{"compound": "cesium lead tin chloride (Cs₃Pb₂SnCl₉)", "space_group": "P3̄m1", "method": "r²SCAN+rVV10", "ΔE_hull [meV atom⁻¹]": 28, "E_coh [eV/atom]": 3.36, "ρ_calc [g/cc]": 3.96, "ΔEf with SOC [eV/atom]": -1.730}
{"compound": "SrZrSiO5", "space_group": "C2/c", "method": "r2SCAN meta-GGA", "ΔE_hull [meV atom⁻¹]": 18, "E_coh [eV/atom]": 6.72, "ρ_calc [g/cc]": 4.41}
{"compound": "rubidium thallium oxide (RbTlO₂)", "space_group": "R3̄m", "method": "r2SCAN meta-GGA", "ΔE_hull [meV atom⁻¹]": 0.0, "E_coh [eV/atom]": 3.25, "ρ_calc [g/cc]": 7.94, "ΔEf with SOC [eV/atom]": -1.096}
{"compound": "palladium chromium tin oxide (PdCrSnO₆)", "space_group": "P4₂nm", "method": "r2SCAN meta-GGA", "ΔE_hull [meV atom⁻¹]": 69, "E_coh [eV/atom]": 4.54, "ρ_calc [g/cc]": 6.43, "ΔEf with SOC [eV/atom]": -1.440}
{"compound": "Fr2NbAt6", "space_group": "I4/mmm", "method": "r²SCAN+rVV10", "ΔE_hull [meV atom⁻¹]": 0.0, "ρ_calc [g/cc]": 7.20, "ΔEf with SOC [eV/atom]": -0.805}
{"compound": "PaP2O7", "space_group": "P212121", "method": "r2SCAN meta-GGA", "ΔE_hull [meV atom⁻¹]": 0.0, "E_coh [eV/atom]": 6.16, "ρ_calc [g/cc]": 3.94, "ΔEf with SOC [eV/atom]": -2.859}
{"compound": "MnAl2Te4", "space_group": "Pnma", "method": "r²SCAN+rVV10", "ΔE_hull [meV atom⁻¹]": 21, "E_coh [eV/atom]": 3.52, "ρ_calc [g/cc]": 5.05, "ΔEf with SOC [eV/atom]": -0.518}
{"compound": "NaAcSiSe₄", "space_group": "P2₁/m", "method": "r²SCAN+rVV10", "ΔE_hull [meV atom⁻¹]": 0.0, "E_coh [eV/atom]": 4.36, "ρ_calc [g/cc]": 5.10, "ΔEf with SOC [eV/atom]": -1.415}
{"compound": "Hf(P₂S₆)₂", "space_group": "I4₁/a", "method": "r2SCAN meta-GGA", "ΔE_hull [meV atom⁻¹]": 7, "E_coh [eV/atom]": 3.77, "ρ_calc [g/cc]": 2.84, "ΔEf with SOC [eV/atom]": -0.509}
{"compound": "Sn2PoS6", "space_group": "P-31m", "method": "r²SCAN+rVV10", "ΔE_hull [meV atom⁻¹]": 0.0, "E_coh [eV/atom]": 3.45, "ρ_calc [g/cc]": 4.83, "ΔEf with SOC [eV/atom]": -0.309}
{"compound": "sodium neptunium bromide (Na₂NpBr₆)", "space_group": "P4₂/mnm", "method": "r²SCAN+rVV10", "ΔE_hull [meV atom⁻¹]": 18, "E_coh [eV/atom]": 3.47, "ρ_calc [g/cc]": 4.32, "ΔEf with SOC [eV/atom]": -1.698}
{"compound": "barium carbide (BaC₂)", "space_group": "C2/c", "method": "r2SCAN meta-GGA", "ΔE_hull [meV atom⁻¹]": 44, "E_coh [eV/atom]": 5.85, "ρ_calc [g/cc]": 3.82, "experimental value": "BaC2 (I4/mmm): density 3.9 g/cm³ (X-ray density)"}